VNi2Si2 [P4/mbm] by PET-OMat-S (machine-learned potential) -> unit-cell volume 117.3 Å³, number of formula units Z 2
In4Cl3Br [P4/mmm] by DFT (PBEsol) -> unit cell volume 213.9 Å³, number of formula units Z 1
Cs2HgZnF6 [R-3m] by r2SCAN meta-GGA -> cell volume V (hexagonal axes, 60 atoms) 1012 Å³
Si4AsN3O2 [P1] by HSE06 hybrid DFT -> cell volume V 134.4 Å³, number of atoms in the cell 10
ordered Hf0.5Ti0.5O2 [I41/a] by DFT (PBEsol) -> unit cell volume (24 atoms) 252.7 Å³
Ag3Fe2O5 [P-1] by r²SCAN+U -> conventional cell volume (20 atoms) 256.4 Å³
TaNb [Pm-3m] by r2SCAN meta-GGA -> unit cell volume 36.39 Å³, number of formula units Z 1
HfThSi2O8 [I-4m2] by r2SCAN meta-GGA -> unit cell volume 290.8 Å³, number of atoms in the cell 24
SrCuPb [P63/mmc] by HSE06 hybrid DFT (remark: doubtful: it relaxed to a cell whose proportions differ from the given one's by over 8%) -> volume of the conventional unit cell 170.5 Å³, number of atoms in the cell 6
SnS3 [P4/mmm] by HSE06 hybrid DFT -> conventional cell volume 80.83 Å³, number of formula units Z 1
Mg2Ni3As [R-3m] by optB88-vdW -> cell volume (hexagonal axes, 18 atoms) 248.6 Å³, volume per atom 13.81 Å³
AgPuCl6 [R-3] by r²SCAN+rVV10 -> volume of the conventional unit cell (hexagonal axes, Z = 3) 624.7 Å³, volume per atom 26.03 Å³
Ni3Pt5Pd6Al2 [C2] by EAM (force field) -> conventional cell volume 452.6 Å³, number of formula units Z 2
SrZrTeO6 [P312] by WC -> volume of the conventional unit cell 132.4 Å³, number of formula units Z 1
La3AlO [Pm-3m] by r²SCAN+D3(BJ) -> unit cell volume 126.0 Å³, number of formula units Z 1
YRuGa [P-62m] by DFT (PBEsol) -> cell volume 161.8 Å³, number of formula units Z 3, volume per atom 17.98 Å³
MoP [P-6m2] by DFT-LDA -> unit cell volume 28.00 Å³, number of atoms in the cell 2
L21 ScPt2Sn by MS2 -> unit cell volume (Z = 4) 278.8 Å³
LaZn2GeP [Cmcm] by r2SCAN meta-GGA -> cell volume 410.8 Å³, number of formula units Z 4
LiAsSe2 [Cm] by MACE-MPA-0+D3(BJ) (machine-learned potential) -> volume of the unit cell (8 atoms) 164.6 Å³
VMoN2 [P-6m2] by PET-OMAD-S (machine-learned potential) -> cell volume V (Z = 2) 72.87 Å³, volume per atom 9.108 Å³
Sr3Rh3Si2 [Pnma] by r2SCAN meta-GGA -> conventional cell volume 708.8 Å³, number of formula units Z 4
Ba6Sr2Au [Fm-3m] by r2SCAN meta-GGA -> unit cell volume 2158 Å³, number of atoms in the cell 36
tetragonal SrMoO4 by r2SCAN meta-GGA -> cell volume (24 atoms) 352.1 Å³, volume per atom 14.67 Å³